orthorhombic HgZnSTe (space group I212121), uniaxial strain ∥ [001]: +1.5%, transverse dimensions constant
functional: vdW-DF3-opt2
elastic strain energy: 0.926 meV/atom
σ (uniaxial, tension positive): 0.979 GPa

orthorhombic ScMn2BC (space group Cmcm)
functional: r2SCAN meta-GGA
ΔE_f: -0.41 eV per atom

orthorhombic LiSr2AlSi2 (space group Ibam)
functional: r2SCAN meta-GGA
Sr 4d projected DOS at the Fermi level (states/eV per Sr atom): 0.041
Al 3p projected DOS at the Fermi level (states/eV per Al atom): 0.016
Si 3p projected DOS at the Fermi level (states/eV per Si atom): 0.061

Be5SSe4 (space group R3m)
functional: GGA-PBEsol
volume per atom: 16.3 Å^3/atom

monoclinic Pu2C2I (space group C2/c)
functional: r2SCAN meta-GGA
average QTAIM atomic volume of Pu: 21.3 Å^3
average QTAIM atomic volume of C: 13.0 Å^3
average QTAIM atomic volume of I: 36.7 Å^3

cubic Na2TcPb (space group F-43m)
functional: r2SCAN meta-GGA
volume per atom: 22.7 Å^3/atom

monoclinic AgCuO2 (space group C2/m), electrons in the conduction band
functional: HSE06+SOC
S at carrier concentration 1e+18 cm⁻³ and T = 300 K: -668 uV/K
S at carrier concentration 1e+19 cm⁻³ and T = 300 K: -470 uV/K
S at carrier concentration 1e+20 cm⁻³ and T = 300 K: -273 uV/K
S at carrier concentration 1e+21 cm⁻³ and T = 300 K: -91 uV/K

orthorhombic Ru2GeSb (space group Pmc21)
functional: GGA-PBEsol
wavenumber of the lowest-lying optical phonon at the Brillouin zone centre (negative if imaginary): 96.35 cm-1
λ_e-ph: 0.340
conduction-electron mean free path at 300 K: 3.354 nm

monoclinic Ca5CdSe6 (space group C2/m)
functional: r²SCAN+rVV10
m_e*: 0.39 m_0

trigonal MgCdHg2Se4 (space group P3m1)
functional: r²SCAN+SOC
calculated E_g^dir: 0.216 eV

monoclinic CuTaO3 (space group C2/m)
functional: r²SCAN+SOC
remark: The undoped crystal's own electrons and holes change the coefficient by 10 μV/K or more up to 10¹⁸ per cm³ at 900 K, and the second set's often at heavier doping and lower temperature too. Those values hang on the gap, and on giving electrons and holes the same relaxation time. r2SCAN usually makes a gap too narrow. HSE06 gives these bands a gap of 2.84 eV; The holes are so heavy that they may hop rather than move in bands, which the calculation assumes
largest principal value of the undoped σ/τ tensor at 900 K: 0.00035 ×10¹⁸ per Ω m s
undoped electrical conductivity over relaxation time along the second principal axis at 900 K: 0.00013 ×10¹⁸ per Ω m s
intrinsic conductivity per relaxation time σ/τ at 900 K along the least conductive axis: 8.5e-05 ×10¹⁸ per Ω m s

orthorhombic SrCoIn4 (space group Cmcm)
functional: r2SCAN meta-GGA
closest Co–In contact distance: 2.60 Å
nearest-neighbour In–In distance: 2.94 Å
closest Sr–In contact distance: 3.38 Å

triclinic Ca4CrN4 (space group P-1)
functional: r2SCAN meta-GGA
magnetic moment: 0.00 μB/atom

orthorhombic CsCuMgS2 (space group Cmme)
functional: r²SCAN+rVV10
ΔE_hull: 3 meV/atom
atomization energy per atom: 3.80 eV per atom
ρ: 3.74 g/cm^3

tetragonal CaZn7Ga16Ge8N32 (space group I-42m)
functional: r²SCANh
magnetic moment: 0.00 μB/atom

L12 Ni3Al, temperature: 300 K
functional: r2SCAN meta-GGA
median phonon MFP for thermal transport: 24 nm
thermal-conductivity-weighted median phonon group velocity: 3.3 km/s
median phonon scattering time for heat-carrying modes: 6.1 ps

rhombohedral Nb3Si(PO4)6 (space group R3)
functional: r2SCAN meta-GGA
principal component of the electric field gradient at the silicon site: 0.032 ×10²¹ V/m²
asymmetry parameter of the electric field gradient at Si: 0.00

Ca(111) on HfSi(210) (FeB structure)
functional: r²SCAN+rVV10
remark: this method failed its lab check
work of separation: 1.77 J m-2
adhesion work (no more than twice the surface energy of the metal): 1.12 J m-2
equilibrium contact angle: 0 deg

delafossite CuAlO2 (space group R-3m), copper antisite on the aluminum site (Cu_Al)
functional: r²SCAN with HSE06 band edges
remark: further charges may be stable
E_rel (e⁻ capture at q = 0): 0.38 eV
mean phonon energy ħω for electron capture at q = 0: 64 meV
Huang–Rhys factor S (lower bound, electron capture, q = 0): 5.9

trigonal CsTlZn2Sb2 (space group P-3m1), (11-20) surface, 9.0 Å thick film
functional: DFT-LDA
surface ionization potential: 3.71 eV

marcasite-type FeP2 (space group Pnnm)
functional: r2SCAN meta-GGA
magnetic moment: 0.00 μB/atom

orthorhombic Sc3Co2Si3 (space group Cmcm)
functional: r2SCAN meta-GGA
volume per atom: 15.6 Å^3/atom

CaPdPtGe2 (space group P4/nmm), (100) surface, 4.3 Å film
functional: GGA-PBEsol
workfunction: 3.82 eV

tetragonal HoBi2O4Cl (space group P4/mmm)
functional: r²SCAN+SOC
σ_a/τ (undoped, 900 K): 0.00020 ×10¹⁸ per Ω m s
ratio of c-axis electrical conductivity to relaxation time at 900 K without doping: 0.00012 ×10¹⁸ per Ω m s

LiOsO2F2 (space group P21/c)
functional: r2SCAN meta-GGA
spacing between the uppermost valence band and the next one of like spin: 0.00 eV

orthorhombic TbAl4 (space group Imma)
functional: r2SCAN meta-GGA
absorptive part of the interband relative permittivity at 3 eV: 21
absorptive part of the interband relative permittivity at 5 eV: 6.5

D022 WNi3, neutral nickel monovacancy (V_Ni) (site 1 of 2), 36-atom cell, W-rich growth conditions
functional: r2SCAN meta-GGA
formation energy: 1.67 eV

hexagonal Hf3Zr3CoSb2 (space group P-62m)
functional: GGA-PBEsol
ΔE_f: -0.62 eV per atom

orthorhombic Sr2SnGe2 (space group Cmmm)
functional: r2SCAN meta-GGA
ΔE_f: -0.63 eV per atom

hexagonal Au2PbGa2 (space group P63/mmc)
functional: HSE06 hybrid DFT
volume per atom: 21.7 Å^3/atom

monoclinic CrWO3 (space group P21/c)
functional: r²SCAN+U
mean onsite force constant of the chromium atoms: 302 N/m
mean onsite force constant of the tungsten atoms: 393 N/m
mean onsite force constant of the oxygen atoms: 212 N/m

rhombohedral ScSiSe3 (space group R-3), selenium monovacancy (V_Se)
functional: r²SCAN+rVV10 with HSE06 band edges
(+2/+1) charge transition level above the VBM: 0.91 eV
(+2/+1) charge transition level below the CBM: 1.13 eV
(+1/0) charge transition level above the VBM: 0.91 eV
(+1/0) charge transition level below the CBM: 1.13 eV